Computed values

At the r²SCAN level, MgIr2Al3 (space group Cmmm) shows a DOS(E_F) (with SOC) of 0.24 per eV per atom and a SOC-corrected cohesive energy of 4.91 eV per atom.

At the r²SCAN level, double perovskite Sr2MgOsO6 shows a DOS(E_F) (with SOC) of 0.36 per eV per atom.

According to r²SCAN, Pt5InSn (space group #123) has a DOS(E_F) (with SOC) of 0.42 per eV per atom.

At the r²SCAN level, Hf6CN (space group #163) shows a DOS(E_F) (with SOC) of 0.68 per eV per atom and a SOC-corrected cohesive energy of 6.83 eV per atom.

At the r²SCAN+rVV10 level, FrHgBr2Cl (space group P4/mmm) shows a DOS(E_F) (with SOC) of 0.09 per eV per atom.

At the r²SCAN level, Ba2PdPt3Sb4 (space group #115) shows a DOS(E_F) (with SOC) of 0.51 per eV per atom.

According to r²SCAN+rVV10, La6SbS5 (space group C2/m) has a DOS(E_F) (with SOC) of 0.49 per eV per atom.

At the r²SCAN level, Zr2Ti3Sn4 (space group #14) shows a DOS(E_F) (with SOC) of 0.70 per eV per atom.

At the r²SCAN+rVV10 level, La2BiSe (space group #166) shows a DOS(E_F) (with SOC) of 0.49 per eV per atom.

At the r²SCAN level, TiIrPdGa (space group I-4m2) shows a DOS(E_F) (with SOC) of 0.15 per eV per atom.

At the r²SCAN level, FeSbTe (space group #31) shows a DOS(E_F) (with SOC) of 0.14 per eV per atom.

At the r²SCAN level, Ce2PuN3 (space group Immm) shows a DOS(E_F) (with SOC) of 0.62 per eV per atom.

According to r²SCAN, Sr2Ir3Sn5 (space group #72) has a DOS(E_F) (with SOC) of 0.43 per eV per atom.

According to r²SCAN, Sr2Ni4Sb3As (space group #115) has a DOS(E_F) (with SOC) of 0.58 per eV per atom.

According to r²SCAN, Y2Pt9Bi (space group #123) has a DOS(E_F) (with SOC) of 0.46 per eV per atom.

According to r²SCAN, Ba3Au4 (space group #148) has a DOS(E_F) (with SOC) of 0.62 per eV per atom.

According to r²SCAN, Ca2Au4ZnSn3 (space group #115) has a DOS(E_F) (with SOC) of 0.39 per eV per atom.

At the r²SCAN level, NiIr (space group P4/nmm) shows a DOS(E_F) (with SOC) of 1.17 per eV per atom and a SOC-corrected cohesive energy of 5.43 eV per atom.

At the r²SCAN level, NbRhIrIn (space group #119) shows a DOS(E_F) (with SOC) of 0.34 per eV per atom.

At the r²SCAN level, LaAuGaAl2 (space group #44) shows a DOS(E_F) (with SOC) of 0.24 per eV per atom.

At the r²SCAN+rVV10 level, La6SbP3S2 (space group C2/m) shows a DOS(E_F) (with SOC) of 0.32 per eV per atom.

At the r²SCAN level, Y4Mg3Bi (space group #166) shows a DOS(E_F) (with SOC) of 0.70 per eV per atom.

At the r²SCAN level, Ca2RhSnGe (space group #12) shows a DOS(E_F) (with SOC) of 0.53 per eV per atom.

At the r²SCAN level, Mg5Rh4Au (space group #123) shows a DOS(E_F) (with SOC) of 0.38 per eV per atom.

According to r²SCAN, V4Ru5Ir (space group #12) has a DOS(E_F) (with SOC) of 0.65 per eV per atom and a SOC-corrected cohesive energy of 5.86 eV per atom.

According to r²SCAN, IrAg2Zn5 (space group #139) has a DOS(E_F) (with SOC) of 0.27 per eV per atom.

According to r²SCAN+rVV10, Ce3TiSb5 (space group #193) has a DOS(E_F) (with SOC) of 0.53 per eV per atom.

According to r²SCAN, La7NiPt4 (space group #8) has a DOS(E_F) (with SOC) of 0.79 per eV per atom and a SOC-corrected cohesive energy of 5.22 eV per atom.

At the r²SCAN+rVV10 level, Y4AsTe3 (space group #139) shows a DOS(E_F) (with SOC) of 0.41 per eV per atom.

At the r²SCAN level, Rh2WO6 (space group #136) shows a DOS(E_F) (with SOC) of 0.03 per eV per atom and a SOC-corrected cohesive energy of 5.43 eV per atom.

According to r²SCAN+rVV10, Ag2InBi2 (space group #11) has a DOS(E_F) (with SOC) of 0.36 per eV per atom.

According to r²SCAN, Y6IrSn2 (space group #189) has a DOS(E_F) (with SOC) of 0.77 per eV per atom.